Crystal, Space group, System, Theory, Remark, Cleavage energy [J m⁻²]
ordered InTe0.5Se0.5, #160, "2D slab, 1 monolayer", PET-OMat-S+D3(BJ) (machine-learned potential), -, 0.31
ZrSnS4, P2/m, "sheet, 3 layers", PET-OMat-S+D3(BJ) (machine-learned potential), -, 0.38
Bi2Sb2As3Br3, #8, "2D slab, 1 monolayer", PBE+D3(BJ), -, 0.21
CdGeBr6, R3, "sheet, 2 layers", r2SCAN+D3(BJ), -, 0.20
Pt4O4SeS3, #156, "2D slab, 1 monolayer", r2SCAN+rVV10, -, 0.75
InGaSe2, P3m1, "sheet, 4 layers", PBE+D3(BJ), -, 0.31
TiSn2S4Se2, #8, "2D slab, number of layers: 2", LDA, -, 0.23
BiTeCl, P63mc, "sheet, 3 layers", PBE+D3(BJ), -, 0.39
YOI, P4/nmm, "sheet, 3 layers", PBE+D3(BJ), -, 0.30
zirconium(IV) molybdate, #164, "2D slab, number of layers: 2", PBE+D3(BJ), -, 0.48
ZrSn2S6, #12, "2D slab, number of layers: 2", LDA, -, 0.23
2H-tungsten(IV) telluride, -, "2D slab, number of layers: 3", rev-vdW-DF2, -, 0.38
Bi2InSb3Te9, #8, "2D slab, 1 monolayer", PBE+D3(BJ), -, 0.46
Ti2N2ClBr, #160, "2D slab, number of layers: 2", PET-OMat-S+D3(BJ) (machine-learned potential), -, 0.36
mercury(II) sulfate, #31, "2D slab, 1 monolayer", PBE+D3(BJ), -, 0.56
2H-niobium(IV) sulfide, -, "2D slab, number of layers: 2", rev-vdW-DF2, -, 0.51
AsP, #5, "2D slab, number of layers: 2", PBE+D3(BJ), -, 0.67
BiSbBr6, #146, "2D slab, number of layers: 2", PET-OMAD-S+D3(BJ) (machine-learned potential), -, 0.30
1T-TiTe2, P-3m1, "sheet, 2 layers", r2SCAN+D3(BJ)-ATM, -, 0.35
InGaSSe, #160, "2D slab, number of layers: 2", SevenNet-0+D3(BJ) (machine-learned potential), -, 0.30
BiTaS4, Cm, "sheet, 2 layers", PBE+D3(BJ), "doubtful: the cells may differ in a second way, such as a distortion that only some of them made, so their differences needn't come from the stated change", 0.44
CdTeMoO6, #113, "2D slab, number of layers: 2", r2SCAN+D3(BJ), -, 0.57
VSnS3Se, #11, "2D slab, number of layers: 2", PBE+D3(BJ), -, 0.39
delta-gallium monoselenide, #186, "2D slab, 1 monolayer", r2SCAN+D3(BJ), -, 0.26